Calculated properties

## Nb2Cu in I4/mcm
HSE12 results
cell volume (Z = 4): 191.2 Å³
volume per atom: 15.93 Å³

## open-framework elemental silicon (Si24)
DFT (PBE) results
volume of the unit cell (24 atoms): 529.7 Å³

## SiGe in P2₁/m, no. 11
DFT (PBE) results
volume of the unit cell: 176.7 Å³
number of formula units Z: 4

## brownmillerite-type Sr₂MnGaO₅
DFT (r2SCAN) results
unit cell volume: 478.4 Å³
number of atoms in the cell: 36

## Ta₂WN₃ in R32, no. 155
DFT (r2SCAN) results
volume of the unit cell (hexagonal axes): 190.1 Å³
number of formula units Z: 3

## DyCuOSe in P4/nmm
DFT (r2SCAN) results
remark: not the ground state
unit-cell volume (Z = 2): 132.6 Å³

## ordered Ga₂Se₂.₅S₀.₅ in Cm, no. 8
r2SCAN+D3(BJ) results
volume of the unit cell: 454.6 Å³
number of atoms in the cell: 20
volume per atom: 22.73 Å³

## K₃YIr₂O₉ in P6₃/mmc, no. 194
DFT (r2SCAN) results
cell volume V (30 atoms): 440.7 Å³

## Ba2LaTaO6 in C2/m
MACE-MPA-0+D3(BJ) (machine-learned potential) results
unit cell volume (20 atoms): 326.3 Å³

## AgCuZnSiSe₄ in I4̄, no. 82
DFT (LDA) results
unit cell volume: 344.5 Å³
number of atoms in the cell: 16

## HfPt₂Au in I4/mmm, no. 139
PET-OMAD-S (machine-learned potential) results
unit cell volume (Z = 2): 130.8 Å³

## LiBiSSe in R3m, no. 160
DFT (r2SCAN) results
unit-cell volume (hexagonal axes): 273.6 Å³
number of formula units Z: 3

## RuBi₂ in Pnnm, no. 58
rev-vdW-DF2 results
cell volume: 151.5 Å³
number of formula units Z: 2

## SnBiAs₃S₇ in Cm, no. 8
PET-MAD-S 1.6 (machine-learned potential) results
unit cell volume (Z = 2): 584.5 Å³

## CoSbS (cobalt sulfoantimonide) in P2₁/c, no. 14
DFT (r2SCAN) results
volume of the conventional unit cell: 203.7 Å³
number of atoms in the cell: 12

## Sr3Au4Si4 in Immm
DFT (r2SCAN) results
cell volume (22 atoms): 489.7 Å³

## AuAg in Fd3̄m, no. 227
EAM (force field) results
unit cell volume (32 atoms): 536.1 Å³
volume per atom: 16.75 Å³

## CaNi₄As₂ in P4₂/mnm, no. 136
DFT (r2SCAN) results
cell volume V (Z = 2): 194.9 Å³

## ordered HgS₀.₈Te₀.₂ in I4̄m2, no. 119
Stillinger-Weber (force field) results
volume of the conventional unit cell: 532.0 Å³
number of atoms in the cell: 20
volume per atom: 26.60 Å³

## Hg₃ZnSTeSe₂ in Amm2, no. 38
B1WC results
unit cell volume: 438.2 Å³
number of atoms in the cell: 16

## Sc2CuAl3 in Pmm2
DFT (r2SCAN) results
conventional cell volume (Z = 1): 105.7 Å³

## GeAsSe in C2/m, no. 12
MACE-MPA-0+D3(BJ) (machine-learned potential) results
unit cell volume: 291.4 Å³
number of atoms in the cell: 12

## Fe₅S₄ in I4/m, no. 87
PET-OMat-S (machine-learned potential) results
remark: doubtful: it relaxed to a cell whose proportions differ from the given one's by over 8%
cell volume V (Z = 2): 236.4 Å³

## CaIr2P2 in P3221
r2SCANh results
unit cell volume (15 atoms): 265.1 Å³